First-principles data

r2SCAN+U gives triclinic CuFeCr2O7 [No. 1] a unit cell volume of 128.7 Å³, a number of atoms in the cell of 11 and a volume per atom of 11.70 Å³.
BLYP gives tetragonal Ag2NiSn [No. 123] a volume of the unit cell of 73.23 Å³ and a number of formula units Z of 1.
DFT (r2SCAN) predicts that tetragonal Pd12Sn3Bi [No. 123] has a volume of the unit cell (Z = 1) of 261.1 Å³ and a volume per atom of 16.32 Å³.
DFT (PBEsol) gives orthorhombic Zr6IrCu5 [No. 65] a cell volume V (24 atoms) of 405.9 Å³.